Crystal & Symmetry & Method & Remark & Θ$_{CW}$ [K] \\
\hline
barium vanadium oxide (Ba$_8$V$_7$O$_{22}$) & #12 & r2SCAN+U & - & 177 \\
La2Fe2Si2C & C2/m & DFT-r2SCAN & The state that began with all its spins parallel has lost its moments, and lies 81 meV per spin above this order in r2SCAN, which is far less than parallel spins do in the model. So its spins don't follow the model, and none of these values can be relied on & -987 \\
Mg-Co-Ga compound Mg$_2$CoGa & #194 & DFT-r2SCAN & - & -207 \\